DFT results

crystal & symmetry & system & functional & remark & result \\
\hline
BiSb3STe5 & Pm & - & HSE06+D3(BJ) & - & ΔH$_f$ -0.2 eV per atom \\
Rb$_3$Li$_2$I$_5$ & Imm2 & - & G0W0@r²SCAN & - & calculated smallest vertical QP gap minus fundamental QP gap (G₀W₀ without e–h interaction) 0.00 eV \\
TiTe$_2$ & - & 2D slab & DFT-PBEsol & - & calculated VBM–CBM gap 0.0 eV \\
GaHF$_4$ & P$\bar{1}$ & - & r²SCAN+rVV10 & - & theoretical density 4.01 g/cm³; energy relative to competing phases 6 meV atom⁻¹; crystal binding energy relative to isolated atoms 4.00 eV per atom \\
cubic Ni$_4$N & - & -1.2% biaxial strain in the (001) plane & DFT-PBEsol & - & near-Fermi-level density of states (DOS, window half-width ≈ 0.2 eV) 1.615 states/eV per atom; spin polarisation near the Fermi level -41.89 %; maximum atom-resolved spin moment 0.639 μB; energy relative to the unstrained structure 4.098 meV atom⁻¹; average of the two in-plane principal stresses (tension taken as positive) -5.797 GPa \\
K3Fe2O4 & Fdd2 & - & r²SCAN+U shifted to the HSE06 gap & - & calculated onset–gap separation (E$_{onset}$ − E$_{gap}$) 1.14 eV; threshold energy for direct absorption of 10 per micrometer 3.93 eV; direct absorption coefficient at 589 nm 0.00 per μm; ideal PCE at 0.5 μm absorber thickness (direct transitions only) 1.7 % \\
CaLaCrSnO$_6$ & Pc & - & r²SCAN+U and HSE06 & - & stiffness matrix element C$_{46}$ 1.4 GPa \\
KBe$_2$NpBr$_8$ & R$\bar{3}$ & - & r²SCAN+rVV10 & - & magnitude of the Np spin magnetic moment with spin-orbit coupling 3.64 μB; net spin magnetic moment including spin–orbit interaction 3.88 μB per formula unit \\
La6PtSe5 & C2/m & - & r²SCAN+rVV10 & - & distance between the nearest lanthanum and platinum atoms 2.96 angstrom; distance between the nearest lanthanum and selenium atoms 3.04 angstrom \\
Ti3Mn & Immm & at 1.5 GPa & DFT-PBEsol & - & near-Fermi-level density of states (DOS, window half-width ≈ 0.2 eV) 0.944 states/eV per atom; average band velocity magnitude at E$_F$ 2.740 10⁵ m/s \\
Cu$_2$CdSnSSe$_3$ & Cm & +3% uniaxial strain along [010] & DFT-r2SCAN & - & longest Cu bond length in the first coordination shell 2.479 angstrom; mean transverse normal strain -0.975 % \\
a-Hf$_{0.61}$Si$_{0.24}$Zr$_{0.15}$O$_{1.38}$N$_{0.41}$ & - & - & r²SCAN+rVV10 & a learned potential made the glass & average Z*(Hf) 4.82 e; average Z*(N) -2.91 e; average Z*(O) -2.39 e; average Z*(Si) 3.44 e; average Z*(Zr) 4.99 e \\